DFT results

According to r2SCAN, Ba2Bi2OSe4 [P21/m] has a unit cell volume (Z = 2) of 531.5 Å³.
According to EAM (force field), gamma-TiCu [P4/nmm] has a unit cell volume of 59.39 Å³ and a number of formula units Z of 2.
At the HSE06 level, trigonal SrBi2O6 [P-31m] shows a unit cell volume of 144.0 Å³ and a number of atoms in the cell of 9.
According to HISS, trigonal LaScNi2Sn2 [P-3m1] has a unit cell volume (Z = 1) of 124.5 Å³ and a volume per atom of 20.75 Å³.
At the r2SCAN level, tetragonal Ca4CdCu3O8 [I4/mmm] shows a unit cell volume (32 atoms) of 394.8 Å³ and a volume per atom of 12.34 Å³.
According to PBE, MgCd2ZnTe4 [Cm] has a unit cell volume (16 atoms) of 545.0 Å³ and a volume per atom of 34.07 Å³.
At the r2SCAN+D3(BJ) level, monoclinic BaSrMgB2O6 [Cm] shows a unit cell volume of 259.8 Å³ and a number of formula units Z of 2.
At the r2SCAN level, monoclinic La2Ru2B2C [C2/m] shows a unit cell volume (14 atoms) of 236.6 Å³.
At the revPBE+D3 level, RbTi2(PO4)3 [R-3c] shows a unit cell volume (hexagonal axes) of 1442 Å³ and a number of formula units Z of 6.
According to PET-OMAD-S (machine-learned potential), cubic V3Zn2N [P4132] has a unit cell volume of 273.3 Å³ and a number of atoms in the cell of 24.
At the r2SCAN level, MnTiNbAu [Cmm2] shows a unit cell volume (Z = 2) of 132.1 Å³ and a volume per atom of 16.52 Å³.
At the r2SCAN level, α-MoCl3 shows a unit cell volume (Z = 4) of 398.6 Å³.
According to r2SCAN, orthorhombic Zr3Ni4Si4 [Immm] has a unit cell volume (Z = 2) of 311.3 Å³ and a volume per atom of 14.15 Å³.
At the MS0 level, cubic HfAuIn [F-43m] shows a unit cell volume (Z = 4) of 259.5 Å³ and a volume per atom of 21.63 Å³.
According to r2SCAN+D3(BJ), trigonal CaMn2O8 [P-3m1] has a unit cell volume (11 atoms) of 156.9 Å³.
At the HSE06 level, tetragonal Au2CuPbTe4 [I-42m] shows a unit cell volume of 496.6 Å³ and a number of atoms in the cell of 16.
According to PET-OMAD-S (machine-learned potential), monoclinic MgPb [C2/m] has a unit cell volume of 202.7 Å³, a number of atoms in the cell of 8 and a volume per atom of 25.34 Å³.
According to vdW-DF, rhombohedral YCuAl4Ge2 [R-3m] has a unit cell volume (hexagonal axes) of 480.2 Å³ and a number of formula units Z of 3.
At the SCAN level, orthorhombic ordered PtGe0.5Si0.5 [Pmn21] shows a unit cell volume of 122.3 Å³ and a number of atoms in the cell of 8.
At the HSE06 level, rhombohedral V2WCr2 [R-3m] shows a unit cell volume (hexagonal axes) of 191.8 Å³, a number of atoms in the cell of 15 and a volume per atom of 12.79 Å³.
At the r2SCAN level, monoclinic Mg5HgO6 [P2/m] shows a unit cell volume of 122.6 Å³ and a number of atoms in the cell of 12.
According to r2SCAN+rVV10, monoclinic PbSe [C2/m] has a unit cell volume of 254.1 Å³ and a number of formula units Z of 4.
At the LDA level, Hf3ZrO8 [C2/m] shows a unit cell volume of 292.8 Å³ and a number of atoms in the cell of 24.
At the CHGNet 0.3.0 (machine-learned potential) level, MnCu2SO6 [R3] shows a unit cell volume (hexagonal axes, Z = 3) of 296.9 Å³ and a volume per atom of 9.896 Å³.
At the r2SCAN level, tetragonal KReCl4 [P4/mmm] shows a unit cell volume of 381.1 Å³ and a number of atoms in the cell of 12.
According to rev-vdW-DF2, monoclinic Hf2VS3Te3 [Cm] (remark: doubtful) has a unit cell volume (18 atoms) of 432.0 Å³ and a volume per atom of 24.00 Å³.
According to r2SCAN, hexagonal Pt2As [P63/mmc] has a unit cell volume (6 atoms) of 102.3 Å³ and a volume per atom of 17.05 Å³.
According to LAK, orthorhombic AgBiF4 [Pmn21] has a unit cell volume of 176.1 Å³ and a number of formula units Z of 2.
At the r2SCAN level, orthorhombic Y2Ir2Cu [Immm] shows a unit cell volume of 195.0 Å³ and a number of formula units Z of 2.
According to r2SCAN, rhombohedral InTiS2 [R-3m] has a unit cell volume (hexagonal axes) of 257.8 Å³, a number of atoms in the cell of 12 and a volume per atom of 21.48 Å³.
According to r2SCAN, tetragonal YMnRuSi2 [I-4m2] has a unit cell volume of 163.0 Å³ and a number of formula units Z of 2.
At the PBEsol level, Nb5Cr [Cmmm] shows a unit cell volume of 197.9 Å³ and a number of atoms in the cell of 12.